Within PBEsol, CsYSe2 (R3m) is found to have a unit cell volume (hexagonal axes) of 374.5 Å³, a number of atoms in the cell of 12 and a volume per atom of 31.21 Å³. Within HSE06, HfZr2B6 (P6/mmm) is found to have a cell volume V (Z = 1) of 90.54 Å³ and a volume per atom of 10.06 Å³. Within r²SCAN, LuCuS2 (P-421m) is found to have a volume of the unit cell of 154.9 Å³ and a number of atoms in the cell of 8. Nb4Ag3 (P6/mmm) was studied in MACE-MPA-0 (machine-learned potential), where its cell volume equals 124.8 Å³ and its number of atoms in the cell equals 7. Within PET-OMat-S (machine-learned potential), SrBa2Zn2Ga2 (R-3m) is found to have a unit-cell volume (hexagonal axes, 21 atoms) of 728.7 Å³ and a volume per atom of 34.70 Å³. PbSm2ZrO7 (Pmm2) was studied in r²SCAN, where its volume of the conventional unit cell equals 616.0 Å³, its number of atoms in the cell equals 44 and its volume per atom equals 14.00 Å³. Sc3AlN4 (R-3m) was studied in MACE-MPA-0 (machine-learned potential), where its cell volume V (hexagonal axes) equals 515.9 Å³ and its number of formula units Z equals 6. Within r²SCAN, Nb3CrRu4 (Im-3m) is found to have a unit cell volume (16 atoms) of 244.8 Å³. Cs2NiBrCl5 (I4mm) was studied in PBEsol, where its conventional cell volume equals 520.9 Å³ and its number of formula units Z equals 2. BaSrPt2O6 (P3m1) was studied in r²SCAN, where its volume of the unit cell equals 152.0 Å³ and its number of formula units Z equals 1. Within r2SCAN+rVV10, Co(OH)2 (P212121) is found to have a conventional cell volume of 200.2 Å³ and a number of atoms in the cell of 20. Ba2Sc2O5 (Pbam) was studied in r²SCAN, where its cell volume equals 281.5 Å³ and its number of atoms in the cell equals 18. NaMn3S6 (P-3m1) was studied in r2SCAN+rVV10, where its volume of the unit cell (Z = 1) equals 179.5 Å³. Within MEAM (force field), Co (Im-3m) is found to have a cell volume (2 atoms) of 22.14 Å³. KBe2BO3F2 (R-3c) was studied in PBEsol, where its volume of the conventional unit cell (hexagonal axes, Z = 6) equals 639.7 Å³. Within PET-OMAD-S (machine-learned potential), NbB4 (P63/mmc) is found to have a unit cell volume of 86.25 Å³ and a number of atoms in the cell of 10.